Computed values

1. Mg(0001) on Ta2O5(100) (B-type pentoxide structure): r2SCAN+rVV10 with HSE06 band edges barrier height ΦBn 0.45 eV
2. cubic NiAl(110) contact on chalcopyrite AgAlTe2(110): r2SCAN+rVV10 with HSE06 band edges (remark: this method failed a lab check: a barrier's change between two metals on one substrate) barrier height ΦBn 0.85 eV, barrier height ΦBp 1.11 eV